First-principles data

orthorhombic InLu₂F₇ (space group Cmm2) by r2SCAN with spin-orbit coupling → spin splitting at the valence edge in r2SCAN 0.000 meV, Rashba coefficient of the valence edge in r2SCAN 0.01 eV Å, spin splitting at the conduction edge in r2SCAN 0.000 meV, Rashba coefficient of the conduction edge in r2SCAN 0.03 eV Å, valley splitting of the valence edge in r2SCAN 0.000 meV
monoclinic SbSeI (antimony selenoiodide) (space group C2/m) by r2SCAN with spin-orbit coupling → spin splitting at the valence edge in r2SCAN 0.000 meV, Rashba coefficient of the valence edge in r2SCAN 0.00 eV Å, spin splitting at the conduction edge in r2SCAN 0.000 meV, Rashba coefficient of the conduction edge in r2SCAN 0.00 eV Å, valley splitting of the valence edge in r2SCAN 0.000 meV
orthorhombic BiSn₃K₃As₂ (space group Cmc2₁) by r2SCAN with spin-orbit coupling → spin splitting at the valence edge in r2SCAN 194 meV, share of the valence edge's spins on one axis in r2SCAN 100 %, overall share of the valence edge's spins on one axis in r2SCAN 98 %, spin splitting at the conduction edge in r2SCAN 76 meV
orthorhombic SrCs₄S₃ (space group Cmc2₁) by r2SCAN with spin-orbit coupling → spin splitting at the valence edge in r2SCAN 17 meV, spin splitting at the conduction edge in r2SCAN 0.000 meV, Rashba coefficient of the conduction edge in r2SCAN 0.01 eV Å, valley splitting of the valence edge in r2SCAN 0.000 meV
Zr4I5Br3 (space group Pm) by r2SCAN with spin-orbit coupling → spin splitting at the valence edge in r2SCAN 19 meV, spin splitting at the conduction edge in r2SCAN 2 meV, valley splitting of the valence edge in r2SCAN 19 meV
KNbSe2 (space group P63/mmc) by r2SCAN with spin-orbit coupling → spin splitting at the valence edge in r2SCAN 0.000 meV, Rashba coefficient of the valence edge in r2SCAN 0.00 eV Å, spin splitting at the conduction edge in r2SCAN 0.000 meV, Rashba coefficient of the conduction edge in r2SCAN 0.00 eV Å, valley splitting of the valence edge in r2SCAN 0.000 meV
orthorhombic SiBr₂ (silicon dibromide) (space group Pnma) by r2SCAN with spin-orbit coupling → spin splitting at the valence edge in r2SCAN 0.000 meV, Rashba coefficient of the valence edge in r2SCAN 0.00 eV Å, spin splitting at the conduction edge in r2SCAN 0.000 meV, Rashba coefficient of the conduction edge in r2SCAN 0.00 eV Å, valley splitting of the valence edge in r2SCAN 0.000 meV
cubic Pb₂Na₂O₃ (space group I2₁3) by r2SCAN with spin-orbit coupling → spin splitting at the valence edge in r2SCAN 20 meV, Rashba coefficient of the valence edge in r2SCAN 0.61 eV Å, share of the valence edge's spins on one axis in r2SCAN 33 %, overall share of the valence edge's spins on one axis in r2SCAN 33 %, spin splitting at the conduction edge in r2SCAN 145 meV
monoclinic Th₂SrI₆ (space group C2/m) by r2SCAN with spin-orbit coupling → spin splitting at the valence edge in r2SCAN 0.000 meV, Rashba coefficient of the valence edge in r2SCAN 0.00 eV Å, spin splitting at the conduction edge in r2SCAN 0.000 meV, Rashba coefficient of the conduction edge in r2SCAN 0.00 eV Å, valley splitting of the valence edge in r2SCAN 0.000 meV
LiBa2AgH6 (space group P4/mmm) by r2SCAN with spin-orbit coupling → spin splitting at the valence edge in r2SCAN 0.000 meV, Rashba coefficient of the valence edge in r2SCAN 0.00 eV Å, spin splitting at the conduction edge in r2SCAN 0.000 meV, Rashba coefficient of the conduction edge in r2SCAN 0.00 eV Å, valley splitting of the valence edge in r2SCAN 0.000 meV
rhombohedral Pb₂BaI₆ (space group R3̄) by r2SCAN with spin-orbit coupling → spin splitting at the valence edge in r2SCAN 0.000 meV, Rashba coefficient of the valence edge in r2SCAN 0.00 eV Å, spin splitting at the conduction edge in r2SCAN 0.000 meV, Rashba coefficient of the conduction edge in r2SCAN 0.00 eV Å, valley splitting of the valence edge in r2SCAN 0.000 meV
monoclinic Bi₂CeCaO₆ (space group P2/m) by r2SCAN with spin-orbit coupling → spin splitting at the valence edge in r2SCAN 0.000 meV, Rashba coefficient of the valence edge in r2SCAN 0.00 eV Å, spin splitting at the conduction edge in r2SCAN 0.000 meV, Rashba coefficient of the conduction edge in r2SCAN 0.00 eV Å, valley splitting of the valence edge in r2SCAN 0.000 meV
monoclinic YLi₂SbS₄ (space group C2) by r2SCAN with spin-orbit coupling → spin splitting at the valence edge in r2SCAN 68 meV, Rashba coefficient of the valence edge in r2SCAN 1.68 eV Å, share of the valence edge's spins on one axis in r2SCAN 97 %, overall share of the valence edge's spins on one axis in r2SCAN 97 %, spin splitting at the conduction edge in r2SCAN 238 meV
tetragonal HgTl₂GeTe₄ (space group I4̄2m) by r2SCAN with spin-orbit coupling → spin splitting at the valence edge in r2SCAN 1 meV, Rashba coefficient of the valence edge in r2SCAN 0.11 eV Å, share of the valence edge's spins on one axis in r2SCAN 50 %, overall share of the valence edge's spins on one axis in r2SCAN 50 %, spin splitting at the conduction edge in r2SCAN 9 meV
rhombohedral WSeS (tungsten sulfoselenide) (space group R3m) by r2SCAN with spin-orbit coupling → spin splitting at the valence edge in r2SCAN 0.000 meV, Rashba coefficient of the valence edge in r2SCAN 0.02 eV Å, spin splitting at the conduction edge in r2SCAN 187 meV, valley splitting of the valence edge in r2SCAN 0.000 meV
rhombohedral TlInS₂ (thallium indium disulfide) (space group R3̄m) by r2SCAN with spin-orbit coupling → spin splitting at the valence edge in r2SCAN 0.000 meV, Rashba coefficient of the valence edge in r2SCAN 0.00 eV Å, spin splitting at the conduction edge in r2SCAN 0.000 meV, Rashba coefficient of the conduction edge in r2SCAN 0.00 eV Å, valley splitting of the valence edge in r2SCAN 0.000 meV
monoclinic Bi₂CaIBr₃ (space group P2₁/m) by r2SCAN with spin-orbit coupling → spin splitting at the valence edge in r2SCAN 0.000 meV, Rashba coefficient of the valence edge in r2SCAN 0.00 eV Å, spin splitting at the conduction edge in r2SCAN 0.000 meV, Rashba coefficient of the conduction edge in r2SCAN 0.00 eV Å, valley splitting of the valence edge in r2SCAN 0.000 meV
orthorhombic Ga₃PTe₃ (space group C222₁) by r2SCAN with spin-orbit coupling → spin splitting at the valence edge in r2SCAN 0.000 meV, Rashba coefficient of the valence edge in r2SCAN 0.15 eV Å, share of the valence edge's spins on one axis in r2SCAN 65 %, overall share of the valence edge's spins on one axis in r2SCAN 65 %, spin splitting at the conduction edge in r2SCAN 3 meV
PbHfO3 (space group R3c) by r2SCAN with spin-orbit coupling → spin splitting at the valence edge in r2SCAN 11 meV, Rashba coefficient of the valence edge in r2SCAN 0.25 eV Å, share of the valence edge's spins on one axis in r2SCAN 85 %, overall share of the valence edge's spins on one axis in r2SCAN 50 %, spin splitting at the conduction edge in r2SCAN 15 meV
monoclinic WSeBr₄ (space group Cc) by r2SCAN with spin-orbit coupling → spin splitting at the valence edge in r2SCAN 22 meV, spin splitting at the conduction edge in r2SCAN 5 meV, valley splitting of the valence edge in r2SCAN 22 meV
orthorhombic GaOF (space group Pmn2₁) by r2SCAN with spin-orbit coupling → spin splitting at the valence edge in r2SCAN 0.000 meV, Rashba coefficient of the valence edge in r2SCAN 0.01 eV Å, spin splitting at the conduction edge in r2SCAN 0.000 meV, Rashba coefficient of the conduction edge in r2SCAN 0.02 eV Å, valley splitting of the valence edge in r2SCAN 0.000 meV
orthorhombic BC₂N (space group P222₁) by r2SCAN with spin-orbit coupling → spin splitting at the valence edge in r2SCAN 0.000 meV, Rashba coefficient of the valence edge in r2SCAN 0.01 eV Å, spin splitting at the conduction edge in r2SCAN 0.000 meV, Rashba coefficient of the conduction edge in r2SCAN 0.00 eV Å, valley splitting of the valence edge in r2SCAN 0.000 meV
hexagonal LuHS (space group P6₃/mmc) by r2SCAN with spin-orbit coupling → spin splitting at the valence edge in r2SCAN 0.000 meV, Rashba coefficient of the valence edge in r2SCAN 0.00 eV Å, spin splitting at the conduction edge in r2SCAN 0.000 meV, Rashba coefficient of the conduction edge in r2SCAN 0.00 eV Å, valley splitting of the valence edge in r2SCAN 0.000 meV
Tl2AgCuTe2 (space group Pmn21) by r2SCAN with spin-orbit coupling → spin splitting at the valence edge in r2SCAN 25 meV, spin splitting at the conduction edge in r2SCAN 6 meV, Rashba coefficient of the conduction edge in r2SCAN 0.53 eV Å, share of the conduction edge's spins on one axis in r2SCAN 98 %, overall share of the conduction edge's spins on one axis in r2SCAN 98 %